Computed values

- MgZn$_3$Se$_4$ (space group No. 156): PBEsol calculated smallest direct gap 1.398 eV
- MnP-type nickel monosilicide (space group No. 62): vdW-DF3-opt2 isotropic shear modulus 82.9 GPa, isotropic Young's modulus 214 GPa, isotropic Poisson's ratio 0.293, elastic constant C11 273 GPa, elastic constant C12 166 GPa, elastic constant C13 99.1 GPa; vs measured: NiSi (Pnma): Young's modulus = 132 GPa (average in polycrystalline thin film)
- BaGe2P2 (space group P42mc), Ge vacancy, site 4e at 0.17 0.5 0.62: DD-RSH-CAM transition level below conduction band (+2/+1) 0.90 eV, transition level above valence band (+1/0) 0.36 eV, transition level below conduction band (+1/0) 0.87 eV
- C$_6$H$_3$KN$_2$O$_4$ (space group No. 9), hole-type charge carriers: HSE06 + SOC (remark: The holes are so heavy that they may hop rather than move in bands, which the calculation assumes) Seebeck coefficient at 900 K (doping 1e+18 per cm³) 799 μV/K, Seebeck coefficient at 900 K (doping 1e+19 per cm³) 601 μV/K, Seebeck coefficient at 900 K (doping 1e+20 per cm³) 402 μV/K, Seebeck coefficient at 900 K (doping 1e+21 per cm³) 200 μV/K
- LiCd$_2$GaS$_4$ (space group No. 121): HSE06 calculated smallest direct gap 3.082 eV
- BeCdSi$_2$P$_4$ (space group No. 82), gallium on the cadmium site (Ga$_\text{Cd}$): a hydrogen-like model (on r2SCAN's band mass) (remark: a hydrogen-like estimate) defect's donor level by HSE06, below the conduction-band bottom 0.04 eV, defect's deepest level by HSE06, from the nearer band edge 0.04 eV
- Hf$_3$SbS (space group No. 129): r2SCAN+D4 bulk modulus 94 GPa
- USc3Na4S8 (space group R-3m, #166): r2SCAN resistivity times mean free path along worst axis 672 ×10⁻¹⁶ Ω m², spin polarisation of current 99 %
- silver(III) oxide (space group No. 43), (100) biaxial strain, ε = -3%: r2SCAN energy relative to the unstrained cell 12.88 meV/atom, mean in-plane stress, positive in tension -5.681 GPa
- Rb$_4$GeSiS$_6$ (space group No. 8): r2SCAN+rVV10 electron density of states mass 1.5 m_e, effective density of conduction states at 300 K 4.6e+19 per cm³, distance to the next conduction band 0.87 eV, hole mass 5.0 m_e, hole density of states mass 4.2 m_e, effective density of valence states at 300 K 2.2e+20 per cm³
- rutile vanadium dioxide: HSE06 electronic permittivity 7.78, refractive index 2.79, birefringence 0.123, reflectance below the gap 0.223, electronic polarisability 4.88 Å³ per formula unit; vs measured: electronic permittivity = 9 (rutile, along c, 353 K, metallic phase, free-carrier contribution excluded, infrared lattice modes); VO2 (rutile, P42/mnm): refractive index = 1.638 (film, at 1500 nm, 338 K, metallic phase, CVD at 525 °C, 0.6 L/min O2, transmittance and reflectance fit)
- Co2GeO4 (space group Fd-3m), (210) surface: r2SCAN surface energy 1.39 J/m²
- KGeIO$_6$ (space group No. 149): r2SCAN bulk over shear modulus 1.91, longitudinal sound speed 5.08 km/s, transverse sound speed 2.82 km/s, mean sound speed 3.14 km/s, Debye temperature 382 K, minimum lattice thermal conductivity 0.99 W/(m K)
- NaLa2PaN4 (space group Fmm2): r2SCAN electron density of states mass 1.5 m_e, effective density of conduction states at 300 K 4.7e+19 per cm³, distance to the next conduction band 1.53 eV, hole mass 1.3 m_e, hole density of states mass 3.3 m_e, effective density of valence states at 300 K 1.5e+20 per cm³
- SrMg$_2$AuSi (space group No. 107): r2SCAN interband ε2 (3 eV) 11, interband ε2 (5 eV) 4.8
- SrLaPd2Sb2 (space group P63/mmc): r2SCAN+rVV10 resistivity times mean free path along worst axis 866 ×10⁻¹⁶ Ω m²
- TlBa2RhNb2O9 (space group P-3m1): HSE06 calculated band gap 2.70 eV
- lithium indium oxide (space group No. 166): PBEsol lowest optical phonon at the zone centre (negative if imaginary) 111.4 cm⁻¹, mean electronic relative permittivity 4.153, long-wavelength refractive index (mean over directions) 2.038, birefringence (extraordinary less ordinary index) -0.180
- InGa$_5$As$_4$ (space group No. 160), CB electrons: r2SCAN + SOC (remark: The undoped crystal's own electrons and holes change the coefficient by 10 μV/K or more up to 10²¹ per cm³ at 300 K, up to 10²¹ at 600 K and up to 10²¹ at 900 K, and the second set's often at heavier doping and lower temperature too. Those values hang on the overlap, and on giving electrons and holes the same relaxation time. r2SCAN can close a real gap. HSE06 gives these bands no gap) highest power factor over relaxation time (600 K) 0.82 ×10¹⁰ W/(m K² s), highest power factor over relaxation time (900 K) 1.5 ×10¹⁰ W/(m K² s)
- Au$_9$InSn$_2$ (space group No. 187), (0001) biaxial strain, ε = +3%: r2SCAN lattice constant a 3.700 Å, density 13.92 g/cm³, mean distance to the nearest neighbour 2.776 Å, shortest distance from Sn to its first shell of neighbours 2.796 Å, longest distance from Sn to its first shell of neighbours 2.800 Å, strain normal to the (0001) plane -4.187 %
- L12 CrPd$_3$ (space group No. 221): r2SCAN states at the Fermi level per eV per atom of its element (Cr 3d) 1.58, states at the Fermi level per eV per atom of its element (Pd 4d) 1.15
- ZrNb$_2$Al$_4$ (space group No. 139): r2SCAN nearest neighbours (Al–Al) 2.63 Å, nearest neighbours (Nb–Nb) 2.71 Å, nearest neighbours (Zr–Al) 2.90 Å